Simulation summary

- Sr2Zn3CdO6 (space group C2): SevenNet-l3i5 (machine-learned potential) conventional cell volume 326.3 Å³, number of atoms in the cell 24
- MgGdIr4 (space group F-43m): PET-OMat-S (machine-learned potential) cell volume V 420.7 Å³, number of formula units Z 4, volume per atom 17.53 Å³
- orthorhombic TbB$_3$O$_6$ (space group Pbcn): DFT-r2SCAN volume of the unit cell 390.8 Å³, number of atoms in the cell 40, volume per atom 9.770 Å³
- MoPt3 (space group P63/mmc): TM unit cell volume (8 atoms) 120.6 Å³, volume per atom 15.07 Å³
- triclinic Co$_8$P$_8$Te$_5$Se$_3$ (space group P1): DFT-PBEsol cell volume V 373.8 Å³, number of formula units Z 1
- monoclinic ordered Na$_{0.5}$Li$_{1.5}$MnBr$_2$Cl$_2$ (space group Pm): DFT-HSE06 cell volume 326.3 Å³, number of atoms in the cell 14
- orthorhombic Ba$_2$FeO$_3$ (space group Immm): CHGNet 0.3.0 (machine-learned potential) conventional cell volume 220.8 Å³, number of atoms in the cell 12
- monoclinic Ag$_5$Cu$_2$ (space group C2/m): PET-OMat-S (machine-learned potential) unit cell volume 227.0 Å³, number of formula units Z 2
- orthorhombic Rb$_3$TlAs$_2$ (space group Ibam): r2SCAN+rVV10 cell volume V 884.4 Å³, number of atoms in the cell 24
- L12 PdFe3 (space group Pm-3m): DFT-PBE conventional cell volume (4 atoms) 52.25 Å³
- tetragonal Sc$_5$RhCu$_4$ (space group P4/mmm): PET-OMAD-S (machine-learned potential) cell volume 164.4 Å³, number of atoms in the cell 10
- monoclinic Ni$_5$S$_5$O$_3$ (space group Cm): DFT-PBEsol unit-cell volume (Z = 2) 332.7 Å³
- cubic Sr$_2$ZrAlO$_6$ (space group Fm-3m): DFT-HSE06 cell volume 496.5 Å³, number of atoms in the cell 40
- monoclinic Si$_2$SO$_3$ (space group C2): DFT-r2SCAN volume of the unit cell 199.0 Å³, number of formula units Z 2, volume per atom 16.59 Å³
- trigonal GaAl$_2$PN$_2$ (space group P3m1): DFT-r2SCAN unit cell volume (Z = 1) 80.33 Å³
- rhombohedral ordered Sc$_{0.2}$Ga$_{0.4}$Al$_{0.4}$N (space group R3m): DFT-PBEsol unit cell volume (hexagonal axes, 30 atoms) 346.8 Å³
- cubic ZrPtPd$_4$ (space group F-43m): DFT-HSE06 unit cell volume (Z = 4) 385.8 Å³
- trigonal InAl$_4$BN$_6$ (space group P3m1): SevenNet-0 (machine-learned potential) volume of the unit cell 129.3 Å³, number of formula units Z 1, volume per atom 10.78 Å³
- hexagonal SrPd$_2$Al (space group P6$_3$/mmc): DFT-r2SCAN unit-cell volume (8 atoms) 175.9 Å³
- CuNi7 (space group Fm-3m): DFT-PBE cell volume V 351.1 Å³, number of formula units Z 4
- clinoenstatite (MgSiO3) (space group P21/c): DFT-PBE volume of the conventional unit cell (40 atoms) 432.0 Å³
- Cs₂F₆NaRh (space group Fm-3m): r2SCAN-L volume of the conventional unit cell 659.9 Å³, number of formula units Z 4, volume per atom 16.50 Å³
- cubic PuSb (space group Fm-3m): r2SCAN+rVV10 cell volume (8 atoms) 253.0 Å³
- tetragonal Zr$_2$Ge (space group I4/mcm): DFT-r2SCAN unit cell volume (Z = 4) 240.4 Å³, volume per atom 20.03 Å³
- cubic ordered Tl$_3$Ta$_{0.5}$Nb$_{0.5}$Se$_4$ (space group P-43m): DFT-PBE volume of the unit cell (16 atoms) 522.5 Å³, volume per atom 32.65 Å³
- orthorhombic TaNb$_2$Rh$_5$ (space group Pbam): DFT-r2SCAN volume of the conventional unit cell (16 atoms) 243.8 Å³, volume per atom 15.24 Å³
- Mo2P (space group P21/m): DFT-r2SCAN unit cell volume 89.34 Å³, number of formula units Z 2
- monoclinic LiBa$_2$Fe$_2$N$_3$ (space group C2/c): DFT-r2SCAN conventional cell volume (Z = 4) 549.1 Å³, volume per atom 17.16 Å³
- cubic BaF2 (space group Fm-3m): MACE-MPA-0 (a learned potential that was trained on PBE), at its own relaxed structure and not DFT's unit cell volume (Z = 4) 250.2 Å³, volume per atom 20.85 Å³
- tetragonal Ag$_4$CuAl$_5$ (space group P4/mmm): DFT-r2SCAN unit-cell volume (Z = 1) 158.0 Å³
- Rb2Ni2CoS4 (space group Fmmm): DFT-r2SCAN volume of the conventional unit cell (Z = 4) 805.0 Å³, volume per atom 22.36 Å³
- cubic Li$_3$Zn (space group Fm-3m): DFT-r2SCAN cell volume 263.9 Å³, number of atoms in the cell 16, volume per atom 16.49 Å³